{"compound": "Al5Sb3Se3", "space_group": "Pmm2", "method": "r2SCAN and r2SCAN+rVV10", "largest ω_LO among the polar modes [1/cm]": 418}
{"compound": "La4GePTe2", "space_group": "P2/m", "system": "neutral La vacancy (next to 1 Ge, 2 P and 3 Te), 32-atom cell, from the pure elements", "method": "r2SCAN+SOC", "remark": "doubtful: it includes the strain energy of another functional's geometry", "defect formation energy [eV]": 3.95}